Simulation summary

AgCuSnTe3 (P2_1/m) by r2SCAN+rVV10 -> net spin moment 0.00 μB per atom
Rb4Mn3Cl10 (I4/mmm) by r2SCAN+U+rVV10 -> net spin moment 0.00 μB per atom
LuP2O2N3 (P21/c) by r2SCAN meta-GGA -> net spin moment 0.00 μB per atom
MoOCl2 (C2/m) by HSE06 hybrid DFT (remark: in its own antiferromagnetic order) -> net spin moment 0.00 μB per atom
Co3Pd (R-3m) by r2SCAN meta-GGA -> net spin moment 1.48 μB per atom
BaVS3 (Cmc21) by r2SCAN meta-GGA -> net spin moment 0.16 μB per atom
HfW2Re (Fm-3m) by r2SCAN meta-GGA -> net spin moment 0.00 μB per atom
Ca16BiMo15O48 (P1) by r2SCAN+U -> net spin moment 0.04 μB per atom
CoRh2Te6 (C2/m) by r2SCAN+rVV10 -> net spin moment 0.00 μB per atom
Cs2RhNp2Se6 (P-1) by r2SCAN+rVV10 -> net spin moment 0.64 μB per atom
Yb4As3 (I-43d) by r2SCAN+rVV10 -> net spin moment 0.14 μB per atom
TiFe3PtNi (Pm), on the lattice of MnFe3PtNi by LAK (remark: doubtful) -> net spin moment 1.19 μB per atom
Ti7Rh (Immm) by r2SCAN meta-GGA -> net spin moment 0.00 μB per atom
In2AlCrSe6 (C2/c) by r2SCAN meta-GGA -> net spin moment 0.00 μB per atom
D022 VNi3 by r2SCAN+rVV10 -> net spin moment 0.00 μB per atom
AlOI (Pca21) by r2SCAN+rVV10 -> net spin moment 0.00 μB per atom
high-temperature tetragonal La2NiO4, +5.4% shear strain between [100] and [001] by r2SCAN meta-GGA (remark: not the ground state) -> net spin moment 0.28 μB per atom
KCu2PS4 (Pmn2_1) by r2SCAN meta-GGA -> net spin moment 0.00 μB per atom
CePaO4 (I4_1/amd) by r2SCAN meta-GGA -> net spin moment 0.17 μB per atom
SrTi3O4 (P-1) by r2SCAN+U -> net spin moment 0.00 μB per atom
Sr3In4Ga2As6 (P6_3mc) by r2SCAN meta-GGA -> net spin moment 0.00 μB per atom
Fe2NiPt5 (Pbam) by r2SCAN meta-GGA -> net spin moment 1.25 μB per atom
DyMn2O6 (P-31m) by r2SCAN meta-GGA -> net spin moment 0.00 μB per atom
ordered Ba1.5Sr0.5TiReO6 (Pn-3m) by r2SCANh -> net spin moment 0.00 μB per atom
HP-Bi2O3 by r2SCAN meta-GGA -> net spin moment 0.00 μB per atom
Co3Pt4Cu (P4/mmm) by r2SCAN+rVV10 -> net spin moment 0.95 μB per atom
La2PdSiO6 (Pnma) by r2SCAN+rVV10 -> net spin moment 0.00 μB per atom
Zr6CoZn2 (P-62m) by r2SCAN meta-GGA -> net spin moment 0.00 μB per atom
FeSc3N (Pm-3m) by DFT (PBEsol) (remark: doubtful) -> net spin moment 0.14 μB per atom
MgMn5Cr(PO4)6 (P1) by r2SCAN+U -> net spin moment 0.03 μB per atom
LiAuO2 (I4_122) by r2SCAN meta-GGA -> net spin moment 0.00 μB per atom
Zn2V4O9 (P-1) by r2SCAN+U -> net spin moment 0.40 μB per atom